Cu3Pd2 in C2/m by AM05 -> D(E) averaged from about 0.2 eV below to about 0.2 eV above E_F 0.324 states/eV per atom
LaRhF6 in R-3, (01-12) surface, ending in F over 2 F, from the bulk band edges by r²SCAN -> E_vac − E_CBM 3.85 eV
Mn2PO4Cl in Pna21 by r²SCAN+U -> percentage change in lattice constant a for a volume change of 1% 0.26, relative change in lattice constant b (%) for a volume expansion of 1% 0.39, percent expansion of the c axis for 1% volume expansion 0.36
antifluorite disodium sulfide by BEEF-vdW -> a-axis lattice constant 6.577 angstrom; vs experiment: a = 6.539 Å (antifluorite)
Ga4C2SSe in I-4 by GGA-PBEsol -> static dielectric constant ε_0 13.7
In2ZnGeN4 in I-42m, at 300 K by r²SCAN -> intragrain lattice thermal conductivity along a for a grain size of 100 nm 15 W m⁻¹ K⁻¹, intragrain lattice thermal conductivity along b for a grain size of 100 nm 15 W m⁻¹ K⁻¹, phonon thermal conductivity in the c direction inside one 100 nm grain 12 W m⁻¹ K⁻¹
MoRb3F7 in Cm by r²SCAN+U -> energy above the hull (EAH) 0.0 meV atom⁻¹, mass per unit volume 4.01 g/cc
GeAsS in Pnna, S vacancy defect by r²SCAN+rVV10 with HSE06 band edges (remark: further charges may be stable) -> (2+/0) level relative to the valence band maximum 0.15 eV, (2+/0) level's depth below the conduction band minimum 2.44 eV, (0/−) level relative to the valence band maximum 1.81 eV, (0/−) level's depth below the conduction band minimum 0.78 eV, (−/2−) level relative to the valence band maximum 2.27 eV, (−/2−) level's depth below the conduction band minimum 0.32 eV
Os7Sc4Ge6 in Im-3m by revTPSS -> D(E) averaged from about 0.4 eV below to about 0.4 eV above E_F 0.724 states/eV per atom
monoclinic NdNbO4(110) contacted by hexagonal SrPd5(11-21) by r²SCAN+rVV10 with HSE06 band edges (remark: this method failed a lab check: a barrier's change between two metals on one substrate; 4f levels left out) -> barrier height Φ_Bn 2.12 eV, barrier height Φ_Bp 3.06 eV
In3AgSb2Te2 in P-4m2 by r²SCAN+rVV10 -> pressure coefficient dω/dp of the highest optical phonon 4.7 cm-1/GPa, Grüneisen constant of the highest-frequency vibration 1.14, lowest mode Grüneisen constant from 50 cm-1 upwards 1.14, bulk modulus B 45 GPa
Al2PdRh in P4/mmm by r²SCAN -> Rh 4d orbital occupancy per atom 8.5, occupied Rh 4d band center relative to the Fermi level -3.46 eV, Pd 4d orbital occupancy per atom 9.4, occupied Pd 4d band center relative to the Fermi level -4.23 eV, Al 3p orbital occupancy per atom 2.1, occupied Al 3p band center relative to the Fermi level -4.62 eV
alpha-KNO3 in Pnma by phonons at Γ and the response to a field (r²SCAN+rVV10) -> static dielectric constant ε_s (AMSET input) 4.0, ħω_po 29 meV
Ga4PtIr3La2 in P-4m2, 193Ir Mössbauer spectrum by r²SCAN -> average Mössbauer isomer shift (IS) referenced to iridium metal 0.66 mm/s
BiIn3S6 in P21/m, (10-1) surface, ending in S over In and S by r²SCAN+rVV10 -> outward shift δz of outer S atoms with respect to mid-slab -0.15 angstrom
Bi4Au3La3 in I-43d by MACE-MPA-0 (machine-learned potential) -> heat of formation -0.84 eV atom⁻¹
magnesium hexafluoroarsenate in P-1, holes by HSE06 + SOC (remark: The holes are so heavy that they may hop rather than move in bands, which the calculation assumes) -> S (900 K, doping 1e+18 cm⁻³) 946 μV K⁻¹, S (900 K, doping 1e+19 cm⁻³) 748 μV K⁻¹, S (900 K, doping 1e+20 cm⁻³) 550 μV K⁻¹, S (900 K, doping 1e+21 cm⁻³) 351 μV K⁻¹
Ga3In3N2P2As2 in P1 by GGA-PBEsol -> incompressibility 83 GPa
Pb6SiS8 in F-43m by r²SCAN -> heat of formation -0.56 eV atom⁻¹
GdAt2Cl in C2/m by HSE -> calculated minimum direct energy gap 3.34 eV, calculated band gap in the presence of spin-orbit coupling 2.57 eV
P-3m1 MgBe2N2(0001) on P42/nmc HfO2(001) by r²SCAN+rVV10 -> W_sep 1.11 J m⁻², smallest cross-interface atomic separation 1.61 angstrom, interface dipole potential -0.659 eV
Sn2Mg2Y in P4/mmm by r²SCAN -> imaginary part of the dielectric constant due to interband transitions at 0.5 eV 47, imaginary part of the dielectric constant due to interband transitions at 0.75 eV 35, imaginary part of the dielectric constant due to interband transitions at 1 eV 21, imaginary part of the dielectric constant due to interband transitions at 1.25 eV 18, imaginary part of the dielectric constant due to interband transitions at 1.5 eV 22, imaginary part of the dielectric constant due to interband transitions at 2 eV 21
Zn2Pd2Hf in C2/c by r²SCAN -> mean atoms-in-molecules (AIM) charge on Hf 1.66 e, mean atoms-in-molecules (AIM) charge on Pd -0.83 e, mean atoms-in-molecules (AIM) charge on Zn 0.00 e
glassy Zn37.5Ga5.7In4.3O52.5 by r²SCAN (remark: a learned potential made the glass) -> total dielectric constant (electronic + ionic) 11.949
CuZnPt7 in P312 by r²SCAN -> D(E) averaged from about 0.4 eV below to about 0.4 eV above E_F 0.793 states/eV per atom, arithmetic mean of the Voigt and Reuss shear moduli 77.65 GPa, Young's modulus (Voigt–Reuss–Hill average) 210.6 GPa, alloy formation enthalpy from the P-31m parent compounds Pt7Cu2 and Pt7Zn2 -13.90 meV atom⁻¹, Poisson's ratio (Hill) 0.356, v_L (polycrystal) 4.308 km s⁻¹
CuAsO2 in P-1, sheet, 3 layers by r²SCAN+D3(BJ) -> E_vac − E_VBM 4.53 eV
PtCuBiS3 in P212121, holes by r²SCAN + SOC (remark: The undoped crystal's own electrons and holes change the coefficient by 10 μV/K or more up to 10¹⁹ per cm³ at 600 K and up to 10²⁰ at 900 K, and the second set's often at heavier doping and lower temperature too. Those values, of which some even have their sign reversed, hang on the gap, and on giving electrons and holes the same relaxation time. r2SCAN usually makes a gap too narrow) -> S (600 K, doping 1e+19 cm⁻³) 446 μV K⁻¹, S (600 K, doping 1e+20 cm⁻³) 308 μV K⁻¹, S (600 K, doping 1e+21 cm⁻³) 134 μV K⁻¹
AuCo2Ti3 in P4/mmm by r²SCAN -> heat of formation -0.37 eV atom⁻¹
Ba3AlO4F in Pnma, (011) surface, ending in F over Ba, from the bulk band edges by HSE -> E_vac − E_VBM 4.37 eV
HfNaRbCl6 in P-31c by r²SCAN+rVV10 -> conduction-band effective mass parallel to the ab plane 13 mₑ, electron effective mass along the c axis 17 mₑ
OsFrF6 in R-3, neutral Li in an interstitial position, 24-atom cell, from the pure elements by AM05 (remark: doubtful: it includes the strain energy of another functional's geometry) -> energy of formation -2.55 eV
MoRa2F8 in C2/m by r²SCAN+U -> Mo-site μ_spin magnitude (incl. SOC) 1.08 μB, net spin moment μ_S from a spin-orbit calculation 2.00 μB per formula unit